Calculated properties

C₁₈H₁₈N₂O₈ (space group P-1) was studied in HSE06, where its calculated energy gap equals 4.06 eV.